Simulation summary

| Crystal | Functional | Remark | Electron barrier [eV] | Hole barrier [eV] |
|---|---|---|---|---|
| fcc Ag(100) on tetragonal InGaAs2(001) [zincblende (100)], coincidence cell 3 | r²SCAN+rVV10 with HSE06 band edges | this method failed a lab check: a barrier's change between two metals on one substrate | 0.292 | 0.268 |
| a-TiO1.71N0.19/InGaAs2 interface | r²SCAN with hybrid band edges | a learned potential made the glass; this method failed its lab check | 1.251 | 2.14 |
| monolayer antimonene on Ti2CCl2 | r²SCAN+rVV10 with HSE06 band edges | this method failed a lab check: a barrier's change between two contacts, against spectra | 1.01 | 0.457 |
| cubic YMg(100) on cubic MnS(100) | r²SCAN+rVV10 with HSE06 band edges | this method failed a lab check: a barrier's change between two metals on one substrate | 1.01 | 1.81 |